Simulation summary

| Crystal | Symmetry | Method | Remark | Result |
|---|---|---|---|---|
| WOI2 | C2/m | r²SCAN+rVV10 | - | unit-cell volume (Z = 4) 401.3 Å³ |
| Na2O | Pn-3m | MS2 | - | unit-cell volume 124.0 Å³; number of formula units Z 2 |
| K3BO3 | P63/m | r²SCAN | - | unit-cell volume (Z = 2) 328.4 Å³ |
| LaMn2P2 | I4/mmm | revTPSS | - | unit-cell volume 162.6 Å³; number of atoms in the cell 10 |
| orthorhombic GeS2 | - | BLYP | it relaxed far from the starting structure | unit-cell volume (72 atoms) 2340 Å³ |
| Ag2GaAlS4 | I-4 | LDA | - | unit-cell volume 324.8 Å³; number of formula units Z 2; volume per atom 20.30 Å³ |
| KNaTe | P4/nmm | LDA | - | unit-cell volume 193.2 Å³; number of atoms in the cell 6; volume per atom 32.20 Å³ |
| CdAs | Pbca | r²SCAN | - | unit-cell volume (16 atoms) 383.2 Å³ |
| Cr5Rh6As | Immm | r²SCAN | - | unit-cell volume (24 atoms) 328.1 Å³; volume per atom 13.67 Å³ |
| UAu2Ge2 | I4/mmm | SevenNet-0 (machine-learned potential) | not the ground state | unit-cell volume 201.1 Å³; number of formula units Z 2 |
| InGa3P2Sb2 | C2 | r²SCAN | - | unit-cell volume 408.3 Å³; number of atoms in the cell 16 |
| ordered CdS0.2Te0.8 | I-4 | r²SCAN | - | unit-cell volume 660.2 Å³; number of atoms in the cell 20 |
| rock-salt ZrC | Fm-3m | rVV10 | - | unit-cell volume 106.6 Å³; number of formula units Z 4 |
| Ca3W2P6 | I4/mmm | HSE06 | - | unit-cell volume 493.0 Å³; number of formula units Z 2 |
| AlPO4 | I-4 | PBEsol | - | unit-cell volume 187.3 Å³; number of atoms in the cell 12 |
| Y4Zn3In | R-3m | r²SCAN | - | unit-cell volume (hexagonal axes, Z = 3) 568.6 Å³ |
| Sc5Fe4Pd | P4/mmm | MACE-MPA-0 (machine-learned potential) | doubtful: it relaxed to a cell whose proportions differ from the given one's by over 8% | unit-cell volume (10 atoms) 160.2 Å³ |
| SrPdTeO6 | P-31c | r²SCAN+rVV10 | - | unit-cell volume (18 atoms) 250.2 Å³ |
| RuNi3Ag3Al | R3m | r²SCAN | - | unit-cell volume (hexagonal axes) 333.3 Å³; number of atoms in the cell 24 |
| Sn2CdSeTe2 | P3m1 | PET-OMat-S (machine-learned potential) | - | unit-cell volume 180.5 Å³; number of atoms in the cell 6 |
| Rh2Se3 | Pbcn | r²SCAN+rVV10 | - | unit-cell volume 362.6 Å³; number of formula units Z 4 |
| Zr2HgAl | Cmmm | PET-OMat-S (machine-learned potential) | - | unit-cell volume 164.1 Å³; number of atoms in the cell 8 |
| YZrSnC | P-6m2 | r²SCAN+SOC | - | unit-cell volume 159.7 Å³; number of atoms in the cell 8 |
| In4GaP2Sb3 | C2 | PET-OMat-S (machine-learned potential) | - | unit-cell volume 491.7 Å³; number of formula units Z 2; volume per atom 24.59 Å³ |